Calculated properties

We ran r2SCAN+U on Tl3CrF6 in P21/c and found that its magnetic moment per atom is 0.30 μB per atom.
We ran DFT (r2SCAN) on LaMgPt in P-62m, no. 189 and found that its magnetic moment per atom is 0.00 μB per atom.
When CuCdHgAs2O8 in P1 is calculated with DFT (r2SCAN), the magnetic moment per atom is 0.08 μB per atom.
When Ni2SiO4 spinel ((110)-plane biaxial strain: -1.6%) is calculated with hybrid DFT (HSE06), the magnetic moment per atom is 0.57 μB per atom.
We ran hybrid DFT (HSE06) on Zn3CoN in P4/mmm, no. 123 and found that its magnetic moment per atom is 0.21 μB per atom.
We ran DFT (PBEsol) on ordered CrRuFeIn0.5Ga0.5 in P-4m2, no. 115 (superlattice with 1/1 periodicity) and found that its magnetic moment per atom is 0.27 μB per atom.
We ran EV93 on GdNi2P2 in I4/mmm, no. 139 (ε_[100] = +0.8%, uniaxial) and found that its magnetic moment per atom is 1.38 μB per atom.
We ran DFT (r2SCAN) on Zr2Ge in I4/mcm, no. 140 and found that its magnetic moment per atom is 0.00 μB per atom.